Computed values

[HSE06+D3(BJ)] V2ReS6 [Cm]: unit cell volume = 279.7 Å³, number of formula units Z = 2, volume per atom = 15.54 Å³
[PET-OMat-S (machine-learned potential)] C6 Nb1 Si5 [#156]: unit cell volume (12 atoms) = 133.6 Å³
[HSE06] Mn4NiC2As [P-6m2] (remark: doubtful): unit cell volume (Z = 1) = 97.02 Å³
[PBE] Ca2ZrTiO6 [I4/m]: unit cell volume = 250.6 Å³, number of formula units Z = 2
[LDA] Al4 Ga1 N2 Sb3 [#119]: unit cell volume (Z = 2) = 378.7 Å³, volume per atom = 18.93 Å³
[r2SCAN] Cu1 Hf1 Ti1 [#123]: unit cell volume (Z = 2) = 101.2 Å³, volume per atom = 16.87 Å³
[PBEsol] GeZrO4 [P-4m2]: unit cell volume = 63.31 Å³, number of formula units Z = 1
[r2SCAN] As2 Fe1 Li2 Mo1 [#115]: unit cell volume = 95.34 Å³, number of formula units Z = 1